Calculated properties

Q: What does hybrid DFT (HSE06) give for Cd2MgSSe2 (No. 8)?
A: The incompressibility is 53 GPa.

Task: estimate the DFT (r2SCAN) result for Be3Cd4O12Si3Te (No. 218) (remark: signs depend on the cell's orientation).
Answer: d14 coefficient for second-harmonic generation -0.63 pm/V

Q: What does DFT (r2SCAN) give for BaGeO5Ru (No. 15)?
A: The cell volume per atom is 14 Å³ per atom.

Task: estimate the DFT (r2SCAN) result for AuGa3Mg3Pt2 (No. 189).
Answer: incompressibility 96 GPa

Task: estimate the GFN1-xTB (tight binding) result for MnNb8 (No. 139).
Answer: G_VRH 38.70 GPa, Young's modulus (Voigt–Reuss–Hill average) 102.4 GPa, elastic stiffness c11 133.4 GPa, elastic stiffness c12 74.66 GPa, elastic stiffness c13 78.71 GPa and elastic stiffness c33 136.2 GPa

Task: estimate the DFT (r2SCAN) result for Fe2VGa (Fm-3m).
Answer: ε2^inter(3 eV) 21 and ε2^inter(5 eV) 8.3

Task: estimate the DFT (r2SCAN) result for AuGdSe2 (No. 113).
Answer: hole effective mass in the ab plane 0.73 m_0 and mh* (∥ c) 0.58 m_0

Q: What does DFT (r2SCAN) give for SrCu2GaSe4 (I-42m)?
A: The D(EF) is 0.46 per eV per atom.